Calculated properties

At the r2SCAN level, Ag3Ga2Sn in Cmcm shows an energy above the convex hull of 99 meV per atom, an atomisation energy per atom of 2.84 eV atom⁻¹, a DOS at the Fermi level of 0.34 per eV per atom, a γ_bare of 4.74 mJ/(mol K²), a D_calc of 8.29 g/cc and a formation energy per atom including spin-orbit coupling of 0.090 eV atom⁻¹.

According to PBEsol+DMFT at 600 K with a fixed double counting, Ni11S24 in P2/m, No. 10 (double counting: fixed, kelvin: 600) has a smaller of the magnetic-ion shares of the valence and conduction band edge states in DMFT, taken as 0 when no gap exists or a wide band sets it of 0.00 % and an electronic heat capacity coefficient by DMFT of 119 mJ/(mol K²).

According to r2SCAN+rVV10, Ga2GeTe in I-42d, No. 122 has a heat capacity at constant volume (50 K) of 36.0 J/(mol K), a heat capacity at constant volume (100 K) of 66.8 J/(mol K), a heat capacity at constant volume (200 K) of 88.4 J/(mol K), a heat capacity at constant volume (298 K) of 94.4 J/(mol K), a heat capacity at constant volume (600 K) of 98.4 J/(mol K) and a heat capacity at constant volume (1000 K) of 99.2 J/(mol K).

At the r2SCAN level, CdAs2 in Pna21, No. 33 shows a wavenumber of the lowest-lying optical phonon at the Brillouin zone centre (negative if imaginary) of 41.22 cm⁻¹, an orientation-averaged linear thermal expansion coefficient α_L(300 K) of 6.984 10⁻⁶/K, a Gruneisen gamma at 300 K of 0.739, a molar heat capacity at constant pressure and 300 K of 71.40 J/(mol K) and an entropy at 298.15 K of 115.92 J/(mol K).

According to r2SCAN, IrPtB in Fdd2, No. 43 has an energy above the convex hull of 40 meV per atom, an atomisation energy per atom of 6.58 eV atom⁻¹, a DOS at the Fermi level of 0.41 per eV per atom, a γ_bare of 2.94 mJ/(mol K²), a D_calc of 17.63 g/cc and a formation energy per atom including spin-orbit coupling of -0.217 eV atom⁻¹.

At the r2SCAN level, MgNiGe2 in Cmcm, No. 63 shows an energy above the convex hull of 85 meV per atom, an atomisation energy per atom of 3.72 eV atom⁻¹, a DOS at the Fermi level of 0.31 per eV per atom, a γ_bare of 2.92 mJ/(mol K²) and a D_calc of 6.07 g/cc.

According to r2SCAN, CrFe5Al2 in I4/mmm has an energy above the convex hull of 179 meV per atom, an atomisation energy per atom of 4.25 eV atom⁻¹, a DOS at the Fermi level of 0.60 per eV per atom, a γ_bare of 11.20 mJ/(mol K²) and a D_calc of 6.39 g/cc.

At the r2SCAN level, BiScO3 in C2/c shows a vibrational entropy at 50 K of 12.0 J/(mol K), a vibrational entropy at 100 K of 34.5 J/(mol K), a vibrational entropy at 200 K of 78.5 J/(mol K), a vibrational entropy at 298 K of 115.5 J/(mol K), a vibrational entropy at 600 K of 193.0 J/(mol K) and a vibrational entropy at 1000 K of 254.5 J/(mol K).

At the r2SCAN+rVV10 level, CuPt-ordered InAs0.5P0.5 shows a vibrational entropy at 50 K of 10.8 J/(mol K), a vibrational entropy at 100 K of 26.6 J/(mol K), a vibrational entropy at 200 K of 52.2 J/(mol K), a vibrational entropy at 298 K of 70.0 J/(mol K), a vibrational entropy at 600 K of 103.6 J/(mol K) and a vibrational entropy at 1000 K of 128.8 J/(mol K).

At the PET-OMat, harmonic, on a structure that the potential relaxed and DFT didn't level, Sn3VO5 in P21/c shows a first phononic band gap edge ratio from a machine-learned interatomic potential (upper/lower, 1 when there is no gap) of 1, a MLIP zero-point energy E_ZPE of 58.7 meV per atom and a MLIP vibrational entropy S_vib at 298 K of 212.4 J/(mol K).

At the r2SCAN level, CaNi5Ge3 in P4/mbm, No. 127 shows an energy above the convex hull of 0.0 meV per atom, an atomisation energy per atom of 4.53 eV atom⁻¹, a DOS at the Fermi level of 0.41 per eV per atom, a γ_bare of 8.73 mJ/(mol K²) and a D_calc of 7.28 g/cc.

According to r2SCAN, Hf4FeCu in P4/mmm, No. 123 has an energy above the convex hull of 70 meV per atom, an atomisation energy per atom of 5.74 eV atom⁻¹, a DOS at the Fermi level of 0.71 per eV per atom, a γ_bare of 10.08 mJ/(mol K²), a D_calc of 12.72 g/cc and a formation energy per atom including spin-orbit coupling of -0.078 eV atom⁻¹.

At the r2SCAN level, PbAg2S2 in P-3m1 shows a wavenumber of the lowest-lying optical phonon at the Brillouin zone centre (negative if imaginary) of 42.94 cm⁻¹, an orientation-averaged linear thermal expansion coefficient α_L(300 K) of 23.97 10⁻⁶/K, a linear thermal expansion coefficient perpendicular to the c axis at 300 K of 24.64 10⁻⁶/K, an α_c at 300 K of 22.64 10⁻⁶/K, a Gruneisen gamma at 300 K of 2.591 and a molar heat capacity at constant pressure and 300 K of 127.50 J/(mol K).

According to r2SCAN, SrIrIn2 in Cmcm, No. 63 has a mean atomic volume V_at (T = 300 K) of 24.58 Å^3/atom, a mass density at 300 K of 8.61 g/cc, a bulk modulus without zero-point or thermal effects of 57 GPa, a bulk modulus K at T = 0 K of 56 GPa, a bulk modulus K at T = 300 K of 54 GPa and a heat capacity C_p at 300 K of 100.4 J/(mol K).

At the r2SCAN level, Nb10Ge7 in P-3m1, No. 164 shows an energy above the convex hull of 5 meV per atom, an atomisation energy per atom of 5.90 eV atom⁻¹, a DOS at the Fermi level of 0.44 per eV per atom, a γ_bare of 17.5 mJ/(mol K²) and a D_calc of 8.39 g/cc.

At the r2SCAN level, PaS2 in P-62m, No. 189 shows an energy above the convex hull of 0.0 meV per atom, an atomisation energy per atom of 6.01 eV atom⁻¹, a DOS at the Fermi level of 0.31 per eV per atom, a γ_bare of 2.16 mJ/(mol K²), a D_calc of 7.84 g/cc and a formation energy per atom including spin-orbit coupling of -1.921 eV atom⁻¹.

At the r2SCAN+rVV10 level, SrEuBi4 in Amm2, No. 38 shows an energy above the convex hull of 1 meV per atom, an atomisation energy per atom of 3.16 eV atom⁻¹, a DOS at the Fermi level of 0.38 per eV per atom, a γ_bare of 5.34 mJ/(mol K²), a D_calc of 9.21 g/cc and a formation energy per atom including spin-orbit coupling of -0.747 eV atom⁻¹.

According to r2SCAN, Ca3PtO6 in R-3 has a heat capacity at constant volume (50 K) of 25 J/(mol K), a heat capacity at constant volume (100 K) of 80 J/(mol K), a heat capacity at constant volume (200 K) of 161 J/(mol K), a heat capacity at constant volume (298 K) of 200 J/(mol K), a heat capacity at constant volume (600 K) of 235 J/(mol K) and a heat capacity at constant volume (1000 K) of 244 J/(mol K).

According to r2SCAN+rVV10, a-HfO2-Nb2O5-TiO2 (molar ratio 64.4:13:22.6) (remark: a learned potential made the glass) has a vibrational entropy S_vib at 300 K of 2.32 k_B per atom and a ZPE of 70.5 meV per atom.

At the r2SCAN+rVV10 level, KCdSb in P4/nmm, No. 129 shows a heat capacity at constant volume (50 K) of 41.4 J/(mol K), a heat capacity at constant volume (100 K) of 63.0 J/(mol K), a heat capacity at constant volume (200 K) of 71.7 J/(mol K), a heat capacity at constant volume (298 K) of 73.2 J/(mol K), a heat capacity at constant volume (600 K) of 74.4 J/(mol K) and a heat capacity at constant volume (1000 K) of 74.7 J/(mol K).

At the r2SCAN level, In2GaF8 in C2/m shows an energy above the convex hull of 96 meV per atom, an atomisation energy per atom of 4.00 eV atom⁻¹, a DOS at the Fermi level of 0.09 per eV per atom, a γ_bare of 2.4 mJ/(mol K²) and a D_calc of 5.47 g/cc.

At the r2SCAN+rVV10 level, Na4LiCe3Se8 in R-3m, No. 166 shows a vibrational entropy at 50 K of 86 J/(mol K), a vibrational entropy at 100 K of 253 J/(mol K), a vibrational entropy at 200 K of 490 J/(mol K), a vibrational entropy at 298 K of 642 J/(mol K), a vibrational entropy at 600 K of 915 J/(mol K) and a vibrational entropy at 1000 K of 1118 J/(mol K).

According to r2SCAN, Ca3Ce2ZrN6 in C2/m has a heat capacity at constant volume (50 K) of 34 J/(mol K), a heat capacity at constant volume (100 K) of 112 J/(mol K), a heat capacity at constant volume (200 K) of 211 J/(mol K), a heat capacity at constant volume (298 K) of 252 J/(mol K), a heat capacity at constant volume (600 K) of 286 J/(mol K) and a heat capacity at constant volume (1000 K) of 294 J/(mol K).

At the r2SCAN level, Mg5Si3 in I4/mcm, No. 140 shows an energy above the convex hull of 132 meV per atom, an atomisation energy per atom of 2.88 eV atom⁻¹, a DOS at the Fermi level of 0.30 per eV per atom, a γ_bare of 5.68 mJ/(mol K²) and a D_calc of 2.21 g/cc.